Mg2HgZnTe3S [Cm]; r2SCAN; average distance d_avg from S to the 4 nearest atoms: 2.499 Å; average distance d_avg from Te to the 4 nearest atoms: 2.765 Å
Mg2Cd3S5 [Cm]; PBEsol; average distance d_avg from S to the 4 nearest atoms: 2.492 Å